| formula | functional | base-10 logarithm of the gate leakage current density [A/cm²] |
|---|---|---|
| WC on 2.1 nm HfO2 and 0.5 nm SiO2, cap plane with 1 Sc, oxygen plane with 3 C | Tsu-Esaki tunnelling with the PBEsol/HSE06 barrier and PBEsol band mass | -5.35 |